Calculated properties

Crystal	Symmetry	Method	Result
tetragonal PtRhCrV	I4̄m2	DFT (r2SCAN)	unit cell volume (8 atoms) 111.4 Å³; volume per atom 13.92 Å³
monoclinic Mo₃ZrSe₃Te₅	Pm	PBE+D3(BJ)	unit cell volume (Z = 1) 278.5 Å³